Q: What does DFT-PBEsol give for NaAlAsH (space group P6_3mc, no. 186) (uniaxial [11-20] strain of -2%)?
A: The lowest zone-centre optic mode frequency (negative when imaginary) is 57.77 cm-1, the ε∞ (isotropic average) is 6.641 and the long-wavelength refractive index n∞ averaged over polarisation directions is 2.577.